1. HgAg2GeTeSe3 (space group Cm), (111) facet: r2SCAN+rVV10 surface energy 0.39 J/m2
2. double perovskite WCa3O6, (10-1) facet: r2SCAN+rVV10 surface energy 1.34 J/m2
3. Sn3Nb2 (space group Cmce), (010) facet, 10.1 Å film: WC (remark: doubtful: it includes the strain energy of another functional's geometry) surface energy 1.22 J/m2
4. SnCuAg2S4 (space group I-42m), (102) facet: r2SCAN+rVV10 surface energy 0.60 J/m2
5. Sc2TaNbGe2 (space group P-4m2), (001) surface, 22.1 Å film: DFT (PBEsol) surface energy 1.15 J/m2
6. Mn2Ga2Ge (space group C2/m), (201) surface, ending in Ga over Mn: DFT (r2SCAN) surface energy 1.02 J/m2
7. Au2Pt7 (space group P-31m), (0001) facet, 6.9 Å film: EAM (force field) surface energy 1.64 J/m2
8. Cr6DyGe6 (space group Amm2), (100) facet, outermost layer a half layer of DyGe2, subsurface 3 Cr: DFT (r2SCAN) surface energy 1.56 J/m2
9. GaIn7Se8 (space group P63mc), (10-13) facet: DFT (r2SCAN) (remark: perhaps lowered by a distortion) surface energy 0.53 J/m2
10. UCu2Ge2 (space group I4/mmm), (103) surface, ending in Cu over Ge: DFT (r2SCAN) surface energy 1.13 J/m2
11. Tl2PdSe2 (space group Pbam), (100) surface, ending in Tl over Se and Pd: r2SCAN+rVV10 surface energy 0.51 J/m2
12. ZnSe (space group R3m), (11-20) facet, 4.0 Å film: DFT (r2SCAN) surface energy 0.33 J/m2; vs experimental value: ZnSe (F-43m): surface energy = 0.6 J/m² ((110) face, fracture energy, fracture experiments)
13. PbLa4Sb2 (space group I-42d), (112) facet: r2SCAN+rVV10 surface energy 1.01 J/m2
14. TiYGe (space group P4/nmm), (001) facet, outermost layer Y, subsurface Ge: DFT (r2SCAN) surface energy 0.81 J/m2
15. HfPtZn2 (space group Cmcm), (010) surface: DFT (r2SCAN) surface energy 1.20 J/m2
16. CrAuS2 (space group R-3m), (01-12) facet, outermost layer S, subsurface AuCr: DFT (r2SCAN) surface energy 0.58 J/m2
17. P2O5 (space group C2/c), (10-1) facet: DFT (r2SCAN) surface energy 0.58 J/m2
18. Nb2TaLiNa2O6 (space group R3m), (01-15) facet: DFT (r2SCAN) (remark: may be polar) surface energy 1.76 J/m2
19. Ga3ZnLa4 (space group I4/mmm), (114) facet, outermost layer Ga3ZnLa4, subsurface Ga3ZnLa4: DFT (r2SCAN) surface energy 0.93 J/m2
20. GaZn3Cu (space group Cmcm), (100) facet, 4.3 Å film: MS1 (remark: doubtful: it includes the strain energy of another functional's geometry) surface energy 0.91 J/m2
21. SnCu2 (space group P63/mmc), (0001) facet: r2SCAN+rVV10 surface energy 0.21 J/m2
22. InZnAgTe3 (space group C2221), (101) facet: r2SCAN+rVV10 surface energy 0.40 J/m2
23. HfZrO (space group P21/c), (010) surface, ending in half a plane of O over HfZr: DFT (r2SCAN) surface energy 1.92 J/m2
24. ZnRu5Si4 (space group P4/mmm), (111) facet: DFT (r2SCAN) surface energy 2.14 J/m2
25. TlKGeTe5 (space group I4/mcm), (211) facet: r2SCAN+rVV10 surface energy 0.36 J/m2
26. Fe2Cs3F9 (space group P63/mmc), (10-10) facet: r2SCAN+U surface energy 0.21 J/m2
27. Ga2TeS2 (space group Cc), (10-1) facet: DFT (r2SCAN) surface energy 0.31 J/m2
28. Ir2SrBa2O9 (space group Cm), (001) facet: DFT (r2SCAN) (remark: may be polar) surface energy 0.42 J/m2
29. Y2Pt6P (space group R-3m), (0001) surface, 11.3 Å film: DFT (PBEsol) surface energy 1.16 J/m2
30. GaBiO3 (space group P21/c), (001) facet, 3.8 Å film: vdW-DF-C09 (remark: doubtful: it includes the strain energy of another functional's geometry) surface energy 0.66 J/m2
31. Y2Hf7N10 (space group C2/m), (51-1) surface: DFT (r2SCAN) surface energy 1.36 J/m2
32. Mg5ZnSn6Sb12 (space group I-4), (110) surface: DFT (r2SCAN) surface energy 0.51 J/m2